We ran DFT (r2SCAN) on orthorhombic NaB13C2 in #74 and found that its formation energy relative to the convex hull is 0.0 meV atom⁻¹, its E_coh per atom is 6.24 eV atom⁻¹ and its theoretical density is 2.50 g/cm^3.
When Cr2N in P2/c is calculated with DFT (r2SCAN), the average QTAIM atomic volume of Cr is 11.3 Å³ and the average QTAIM atomic volume of N is 9.6 Å³.
We ran DFT (r2SCAN) on orthorhombic MgCuIn2 in #63 and found that its K_0 is 67 GPa.
We ran r2SCAN+rVV10 on Bi4Te5S in Cm (at 300 K) and found that its median v_g (heat carriers, lowest-κ direction) is 0.85 km s⁻¹ and its median lifetime of phonons carrying heat along the worst-conducting direction is 44 ps.